Simulation summary

Pt2AuS4 in P2/m | DFT-r2SCAN | formation energy: -0.33 eV per atom
MgTaN2 in I41/amd | DFT-r2SCAN | colour CIELAB (L*): 74 | colour CIELAB (a*): 16 | colour CIELAB (b*): 38 | colour CIELAB (C*): 42
La4CmN5 in I4 | r2SCAN shifted to the HSE06 gap | refractive index at long wavelengths: 3.00 | electronic permittivity: 8.99 | refractive index at 589 nm: 3.31 | birefringence at long wavelengths: 0.367 | birefringence at 589 nm: 0.188 | onset of direct absorption at 1 per μm: 0.85 eV
La3BiO6 in Ia-3 | derived from HSE06, and from the study of self-trapping (r2SCAN, with the carrier's self-interaction removed), with any spin-orbit correction | calculated band gap, with any spin-orbit shift, less the depth of the self-trapped electron's level: 0.81 eV
Y6Sb3AsSe2 in C2 | DFT-PBEsol | longitudinal speed of sound in a polycrystal: 4.708 km/s | transverse speed of sound in a polycrystal: 2.736 km/s | elastic Debye temperature: 305.1 K
α-CdSO4 in Pmn21 | DFT-r2SCAN | electron mass (along a): 0.41 m_e | electron mass (along b): 0.47 m_e | electron mass (along c): 0.47 m_e
GaSiF5 in Immm | DFT-r2SCAN | gap slope with pressure: -25.1 meV/GPa | calculated gap slope with log volume: 0.96 eV | calculated least direct gap slope with log volume: 0.82 eV | hydrostatic bulk modulus: 38.1 GPa
ZnBeTe2 in I-42d | DFT-r2SCAN | density: 5.38 g/cm³ | energy above competing phases: 7 meV/atom | cohesive energy: 2.96 eV/atom